Computed values

compound; symmetry; method; remark; result
BaSr6Zn2; C2/m; r2SCAN; metallic, and in good metals electrons carry most of the heat; "K/G 1.49; longitudinal acoustic velocity 2.90 km s⁻¹; shear sound velocity 1.73 km s⁻¹; mean sound velocity vm 1.91 km s⁻¹; Debye temperature 160 K; minimal lattice thermal conductivity (k_min) 0.28 W/(m·K)"
Ag24(AsO4)7(PO4); R3; HSE06; -; E_hull (compound itself excluded from the hull) 4 meV per atom